Simulation summary

| Compound | Symmetry | Case | Method | Frequency ω at which the normalized cumulative κL of 100 nm grains reaches 50% [1/cm] | Frequency ω at which the normalized cumulative κL of 100 nm grains reaches 90% [1/cm] |
|---|---|---|---|---|---|
| CaSb₂Te₄ | R3̄m | at 300 K | r2SCAN+rVV10 | 46 | 105 |
| CsErS2 | R-3m | at 300 K | r2SCAN+rVV10 | 59 | 115 |
| Dy₃S₂Cl₅ | Pnma | at 300 K | r²SCAN | 45 | 144 |
| Be₄TeO₇ | F4̄3m | at 300 K | r²SCAN | 177 | 471 |
| MgAl2Se4 | I-42m | at 300 K | r2SCAN+rVV10 | 68 | 120 |
| Al₂V₂O₇ | C2/c | at 300 K | r2SCAN+U | 118 | 381 |
| Mg₃NiO₄ | Cmmm | at 300 K | r2SCAN+U | 213 | 414 |
| ZnBeSe₂ | P3m1 | at 300 K | r²SCAN | 83 | 155 |
| Ba3ThSe7 | Imm2 | at 300 K | r2SCAN+rVV10 | 40 | 90 |
| Mg₂In₂Se₅ | P3̄m1 | at 300 K | r2SCAN+rVV10 | 54 | 92 |
| Ba₃YPtRuO₉ | C2/m | at 300 K | r²SCAN | 59 | 235 |
| low-temperature tetragonal (LTT) Nd₂NiO₄ | - | at 300 K | r2SCAN+U | 71 | 288 |
| ZrSeS | P3m1 | at 300 K | r2SCAN+rVV10 | 68 | 136 |
| GaCrSbO6 | P42nm | at 600 K | r2SCAN+U | 111 | 273 |
| MnGa₂Te₃S | P1 | at 300 K | r2SCAN+rVV10 | 40 | 77 |
| Sr₆YGa(BO₃)₆ | R3̄ | at 600 K | r²SCAN | 57 | 172 |